First-principles data

formula	symmetry	case	theory	remark	result
TiRh3	Pm-3m	-	r²SCAN	-	one-dimensional rms displacement of Ti atoms at 0 K 0.044 Å; one-dimensional rms displacement of Rh atoms at 0 K 0.033 Å
CrSBr	#59	-	HSE06	-	calculated monolayer band gap 1.98 eV
GaAl2N2P	#8	biaxially strained by -1.2% in the (100) plane	MS0	-	atomic volume 13.2 A^3/atom
Cs2Rb4OTe2	#12	-	GGA-PBEsol	-	static k value 10.8
Rh(001) on LiGaO2(010) (β-NaFeO2 structure)	-	-	r2SCAN+rVV10	this method failed a lab check: a work of adhesion's change between two substrates	work of separation (WoS) 1.91 J/m²; work of adhesion (lesser of the work of separation and twice the metal surface energy) 1.91 J/m²; Young's contact angle 112 degrees
YNi2	#191	-	r²SCAN	-	Y-4d N(EF) per eV per Y atom 0.33; Ni-3d N(EF) per eV per Ni atom 0.23
Ta4GeB2As	#187	-	r²SCAN	-	Ta-5d N(EF) per eV per Ta atom 0.62; Ge-4s N(EF) per eV per Ge atom 0.029; Ge-4p N(EF) per eV per Ge atom 0.48; B-2p N(EF) per eV per B atom 0.11; As-4s N(EF) per eV per As atom 0.017; As-4p N(EF) per eV per As atom 0.12
Zr6CoAl2	#189	(10-10) surface, outermost layer Zr, subsurface Al	r²SCAN	-	mean tensile surface stress (τ11 + τ22)/2 1.5 N/m
GdFeON	#29	-	r²SCAN	-	net magnetic moment μ 0.00 Bohr magnetons per atom
Cs2HgBr4	#14	-	r2SCAN+rVV10	-	electron effective mass mn* (density of states) 0.61 mₑ; CB effective density of states at 300 K 1.2e+19 cm^-3; energy difference between the first and second conduction bands 0.23 eV; mh 2.3 mₑ; mh* (DOS) 4.1 mₑ; effective valence band density of states (300 K) 2.1e+20 cm^-3
Zr10Ga3Bi3	#189	-	r²SCAN	-	B0 111 GPa
Ta4Ru5Zn	P4/mmm	neutral Zn vacancy, 40-atom cell	r²SCAN	-	mean density of states in a window of roughly ±0.4 eV centred on EF 0.775 states/eV per atom